Calculated properties

LaAu₂Ge₃ in I4/mmm by DFT (r2SCAN) => hull distance 81 meV/atom, crystal binding energy relative to isolated atoms 4.19 eV atom⁻¹, total density of states (TDOS) at EF 0.31 per eV per atom, bare linear specific-heat coefficient γb 4.44 mJ/(mol K²), density 9.82 g/cm^3, heat of formation with spin-orbit effects included -0.473 eV atom⁻¹
SiN₁.₃₃₃ glass by r2SCAN+rVV10 (remark: a learned potential made the glass) => phonon entropy at 300 K 1.158 k_B per atom, E_ZPE 112 meV/atom
Fe4Pd5Pt4 in I4/m by DFT (r2SCAN) => hull distance 14 meV/atom, crystal binding energy relative to isolated atoms 4.99 eV atom⁻¹, total density of states (TDOS) at EF 0.52 per eV per atom, bare linear specific-heat coefficient γb 15.9 mJ/(mol K²), density 13.62 g/cm^3, heat of formation with spin-orbit effects included -0.217 eV atom⁻¹
TaNbS in P4/nmm by DFT (r2SCAN) => hull distance 9 meV/atom, crystal binding energy relative to isolated atoms 6.55 eV atom⁻¹, total density of states (TDOS) at EF 0.64 per eV per atom, bare linear specific-heat coefficient γb 4.50 mJ/(mol K²), density 9.79 g/cm^3, heat of formation with spin-orbit effects included -0.770 eV atom⁻¹
Ag₃In₂Ga₅ in C2/c by DFT (r2SCAN) => hull distance 89 meV/atom, crystal binding energy relative to isolated atoms 2.70 eV atom⁻¹, total density of states (TDOS) at EF 0.33 per eV per atom, bare linear specific-heat coefficient γb 7.8 mJ/(mol K²), density 7.64 g/cm^3
LaHfAu₂Ga₂ in P6̄m2 by DFT (r2SCAN) => hull distance 14 meV/atom, crystal binding energy relative to isolated atoms 4.54 eV atom⁻¹, total density of states (TDOS) at EF 0.47 per eV per atom, bare linear specific-heat coefficient γb 6.60 mJ/(mol K²), density 11.24 g/cm^3, heat of formation with spin-orbit effects included -0.763 eV atom⁻¹
BaAg₂SnF₈ in P2/m by DFT (r2SCAN) => CV,m at 50 K 90 J/(mol K), CV,m at 100 K 164 J/(mol K), CV,m at 200 K 236 J/(mol K), CV,m at 298 K 265 J/(mol K), CV,m at 600 K 289 J/(mol K), CV,m at 1000 K 295 J/(mol K)
MnIr in Pmma by PBEsol+DMFT => electronic specific heat coefficient 6.236 mJ/(mol K²)
Sn₁₃.₃Zr₉.₆Mg₇.₄Ga₆.₆O₆₃.₁ glass by r2SCAN+rVV10 (remark: a learned potential made the glass) => phonon entropy at 300 K 2.29 k_B per atom, E_ZPE 69.3 meV/atom
HfAuAl in F4̄3m by DFT (r2SCAN) => S_vib(50 K) 10.5 J/(mol K), S_vib(100 K) 34.2 J/(mol K), S_vib(200 K) 73.2 J/(mol K), S_vib(298 K) 100.2 J/(mol K), S_vib(600 K) 150.9 J/(mol K), S_vib(1000 K) 188.7 J/(mol K)
Ba2Pd in Pnma by a learned potential, harmonic, on a structure that the potential relaxed and DFT didn't => MLIP ratio of the top to the bottom of the first phonon gap (1 if gapless) 1, ZPE (MLIP) 11.8 meV/atom, S_vib (298 K, MLIP) 170.1 J/(mol K)
Y₃Pt₈Cu in R3m by DFT (r2SCAN) => hull distance 48 meV/atom, crystal binding energy relative to isolated atoms 6.10 eV atom⁻¹, total density of states (TDOS) at EF 0.53 per eV per atom, bare linear specific-heat coefficient γb 14.9 mJ/(mol K²), density 14.43 g/cm^3, heat of formation with spin-orbit effects included -0.945 eV atom⁻¹